First-principles data

HSE06+D3 gives Mg4ZnO5 (C2/m) a conventional cell volume of 181.0 Å³ and a number of formula units Z of 2. DFT (PBE) predicts that fluorite-type SnO2 has a unit cell volume (Z = 4) of 134.9 Å³ and a volume per atom of 11.24 Å³. r²SCAN+rVV10 gives La4O (Pm-3m) a volume of the unit cell (Z = 1) of 138.0 Å³. DFT (PBEsol) predicts that tetragonal WMoN (I41md, tetragonal) has a volume of the unit cell (12 atoms) of 142.2 Å³. hybrid DFT (HSE06) gives monoclinic Sr2P2O2S3 (C2/m, monoclinic) a cell volume (Z = 2) of 351.5 Å³. r²SCANh predicts that triclinic AgPd(IO3)3 (P-1, triclinic) has a unit-cell volume of 439.9 Å³, a number of formula units Z of 2 and a volume per atom of 15.71 Å³. DFT (r2SCAN) gives orthorhombic RbCa3Ge4 (Pmmn, orthorhombic) a cell volume V of 434.9 Å³ and a number of atoms in the cell of 16. DFT (r2SCAN) gives orthorhombic Ag8GeS6 (Pmn21, orthorhombic) a cell volume of 604.8 Å³ and a number of atoms in the cell of 30. DFT (r2SCAN) gives Cu11O5 (P-1) a volume of the conventional unit cell of 365.4 Å³ and a number of formula units Z of 2. DFT (PBEsol) predicts that TaNbC2 (P4/mmm) has a cell volume of 43.85 Å³ and a number of atoms in the cell of 4. hybrid DFT (HSE06) gives Co5Al7 (Amm2) (remark: doubtful) a cell volume V (Z = 2) of 324.7 Å³. DFT (PBEsol) predicts that TiHf2V (F-43m) has a cell volume of 289.5 Å³ and a number of formula units Z of 4. PET-OMat-S (machine-learned potential) gives tetragonal PtCoCu6 (P4/mmm, tetragonal) a unit cell volume of 98.00 Å³ and a number of atoms in the cell of 8. r²SCAN+D4 gives rhombohedral LiBi3O6 (R3, rhombohedral) a unit-cell volume (hexagonal axes) of 446.7 Å³, a number of atoms in the cell of 30 and a volume per atom of 14.89 Å³. PET-OMat-S (machine-learned potential) gives tetragonal CuHf2As3 (P-4m2, tetragonal) a cell volume (6 atoms) of 110.0 Å³. r²SCAN+U predicts that orthorhombic MnFeO3(OH) (Pmn21, orthorhombic) has a unit-cell volume of 121.5 Å³ and a number of formula units Z of 2.